Q: What does r2SCAN with HSE06 band edges give for a substitutional nitrogen impurity at the oxygen site (N_O) in Sn(SeO3)2 [P2_1/c] (4e site (0.35, 0.65, 0.58))?
A: The E_ZPL (electron capture, initial charge 0) is 2.72 eV, the E_rel (e⁻ capture at q = 0) is 1.10 eV, the average phonon energy for electron capture in charge state 0 is 60 meV, the lower-bound Huang-Rhys factor for capture of an electron by the defect with charge 0 is 18.5, the classical CC-diagram barrier to nonradiative electron trapping by a defect of charge 0 is 0.60 eV and the emission peak energy for radiative electron capture in charge state 0 is 1.62 eV.

Task: estimate the r2SCAN+rVV10 shifted to the HSE06 gap result for YbInBr3 [Cmcm].
Answer: zero-frequency electronic refractive index 2.06, electronic dielectric constant 4.26, n at 589 nm 2.21, birefringence in the long-wavelength limit 0.036, birefringence value (Δn) at λ = 589 nm 0.069 and threshold energy for direct absorption of 1 per micrometer 2.40 eV

Q: What does r2SCAN+rVV10 with HSE06 band edges give for Na(110) on ZrO2(101) (tetragonal zirconia structure)?
A: The n-type Schottky barrier is 0.532 eV.

Task: estimate the r2SCAN result for Ba8InAl2 [Immm].
Answer: net spin moment 0.1 Bohr magnetons per atom